Calculated properties

Q: What does r2SCAN give for In$_{5}$Ga$_{2}$AsSb$_{6}$ [R3m]?
A: The unit-cell volume (hexagonal axes) is 1362 Å³, the number of formula units Z is 3 and the volume per atom is 32.43 Å³.

Task: estimate the r²SCAN+rVV10 result for Ag$_{2}$Au$_{3}$Zn intermetallic [P4/mmm].
Answer: unit-cell volume (Z = 1) 98.92 Å³

Task: estimate the PBEsol result for Y$_{4}$Mn$_{3}$Re$_{3}$Ni$_{2}$Si$_{8}$ [I-42m].
Answer: unit-cell volume 627.3 Å³ and number of atoms in the cell 40

Task: estimate the revPBE+D3 result for LaPdBi intermetallic [F-43m].
Answer: unit-cell volume 318.2 Å³ and number of formula units Z 4

Q: What does PET-OMAD-S (machine-learned potential) give for ordered ZnS$_{0.75}$Se$_{0.25}$ [Pm]?
A: The unit-cell volume is 319.3 Å³, the number of atoms in the cell is 16 and the volume per atom is 19.96 Å³.

Q: What does EAM (force field) give for FePt3Ni2 [Pmmm]?
A: The unit-cell volume (12 atoms) is 152.2 Å³ and the volume per atom is 12.68 Å³.

Task: estimate the MACE-MPA-0+D3(BJ) (machine-learned potential) result for the magnesium cadmium sulfide Mg$_{2}$Cd$_{5}$S$_{7}$ [R3m].
Answer: unit-cell volume (hexagonal axes, Z = 3) 1027 Å³

Task: estimate the PBEsol result for the potassium silver titanium sulfide K$_{2}$Ag$_{2}$TiS$_{4}$ [P1].
Answer: unit-cell volume 434.1 Å³ and number of atoms in the cell 18

Task: estimate the HSE03 result for NaSbTe2 [R3m].
Answer: unit-cell volume (hexagonal axes, Z = 3) 385.1 Å³

Q: What does r²SCAN+D3(BJ) give for Ta$_{2}$Mo$_{3}$C$_{2}$N$_{3}$ [P-6m2]?
A: The unit-cell volume is 104.4 Å³ and the number of formula units Z is 1.

Q: What does PET-OMat-S+D3(BJ) (machine-learned potential) give for AsSBr [P63mc]?
A: The unit-cell volume is 145.6 Å³ and the number of formula units Z is 2.

Q: What does r2SCAN give for the calcium gallium telluride CaGa$_{2}$Te$_{4}$ [P-42m]?
A: The unit-cell volume is 258.6 Å³ and the number of atoms in the cell is 7.

Task: estimate the r²SCAN+rVV10 result for Na3PSe4 [P-421c].
Answer: unit-cell volume (Z = 2) 381.3 Å³ and volume per atom 23.83 Å³

Task: estimate the PET-OMat-S (machine-learned potential) result for the tantalum tungsten oxide TaWO$_{4}$ [P-42$_{1}$m] (remark: doubtful: it relaxed to a cell whose proportions differ from the given one's by over 8%).
Answer: unit-cell volume 150.8 Å³, number of formula units Z 2 and volume per atom 12.57 Å³

Q: What does r2SCAN give for Ga$_{2}$SiSe [I-42d]?
A: The unit-cell volume (Z = 4) is 370.1 Å³.

Task: estimate the r²SCAN+D3(BJ) result for ordered InSe$_{1.25}$S$_{0.75}$ [Cm].
Answer: unit-cell volume 594.9 Å³, number of atoms in the cell 24 and volume per atom 24.79 Å³